DFT results

double perovskite Nd2NiMnO6 by PBEsol, at 300 K with vibrations => PBEsol volume at 300 K including vibrational effects 11.23 A^3/atom